compound & symmetry & functional & remark & highest-frequency Γ mode without LO–TO splitting [cm^-1] \\
\hline
Ca$_{3}$Hf$_{3}$MoN$_{8}$ & R$\bar{3}$m & r²SCAN & has imaginary modes; without LO-TO splitting & 669 \\